Computed values

* La4Co3 (R-3m, No. 166): r²SCAN resistivity times mean free path along worst axis 52.5 ×10⁻¹⁶ Ω m²
* CaNiRhAs2 (P4/nmm): r²SCAN resistivity times mean free path along worst axis 30.9 ×10⁻¹⁶ Ω m²
* La4RhCu (P21/m): r²SCAN resistivity times mean free path along worst axis 39.0 ×10⁻¹⁶ Ω m²
* CaCoRhSi2 (I-4m2, No. 119): r²SCAN resistivity times mean free path along worst axis 19.0 ×10⁻¹⁶ Ω m²
* La2YRu (Pnma, No. 62): r²SCAN resistivity times mean free path along worst axis 33.2 ×10⁻¹⁶ Ω m²
* Y3Pd12Sn (P4/mmm, No. 123): r²SCAN resistivity times mean free path along worst axis 35.5 ×10⁻¹⁶ Ω m²
* In2Sn2S3 (C2/c): r2SCAN+rVV10 resistivity times mean free path along worst axis 931 ×10⁻¹⁶ Ω m²
* La3Mg2Ga (Cmmm, No. 65): r²SCAN resistivity times mean free path along worst axis 35.6 ×10⁻¹⁶ Ω m²
* Sr4Ta3O10 (I4/mmm, No. 139): r²SCAN resistivity times mean free path along worst axis 56.0 ×10⁻¹⁶ Ω m²
* Gd3Pt2Tl3 (P-62m, No. 189): r²SCAN resistivity times mean free path along worst axis 35.7 ×10⁻¹⁶ Ω m²
* CuAu6 (R-3m, No. 166): r²SCAN resistivity times mean free path along worst axis 9.16 ×10⁻¹⁶ Ω m²
* Sr3Ag4Ga2 (C2/m, No. 12): r²SCAN resistivity times mean free path along worst axis 39.1 ×10⁻¹⁶ Ω m²
* Ba7Ag4Au (Cm, No. 8): r²SCAN resistivity times mean free path along worst axis 45.4 ×10⁻¹⁶ Ω m²
* Au5Sb (Cmmm): r²SCAN resistivity times mean free path along worst axis 15.3 ×10⁻¹⁶ Ω m²
* Sr9Sn3N2 (P-3m1, No. 164): r²SCAN resistivity times mean free path along worst axis 54.7 ×10⁻¹⁶ Ω m², spin polarisation of current -19 %
* Fe2NiPt3 (Cmmm, No. 65): r²SCAN resistivity times mean free path along worst axis 13.0 ×10⁻¹⁶ Ω m², spin polarisation of current 71 %
* Mg2Rh2Ge (Immm, No. 71): r²SCAN resistivity times mean free path along worst axis 16.1 ×10⁻¹⁶ Ω m²
* La3CuN (Pnma): r²SCAN resistivity times mean free path along worst axis 34.1 ×10⁻¹⁶ Ω m²
* Sr2Pd4AgGe3 (P-4m2): r²SCAN resistivity times mean free path along worst axis 27.2 ×10⁻¹⁶ Ω m²
* Sc4Ru3Al (P4/mmm, No. 123): r²SCAN resistivity times mean free path along worst axis 12.4 ×10⁻¹⁶ Ω m²
* CaAgAu2Zn4 (R-3m): r²SCAN resistivity times mean free path along worst axis 23.4 ×10⁻¹⁶ Ω m²
* SrCaNi2As2 (P-3m1, No. 164): r²SCAN resistivity times mean free path along worst axis 186 ×10⁻¹⁶ Ω m², spin polarisation of current -10 %
* Ca5Mg2Ga2 (Cmce, No. 64): r²SCAN resistivity times mean free path along worst axis 27.5 ×10⁻¹⁶ Ω m²
* Mg2CoRh5B2 (P4/mbm): r²SCAN resistivity times mean free path along worst axis 31.3 ×10⁻¹⁶ Ω m², spin polarisation of current 7 %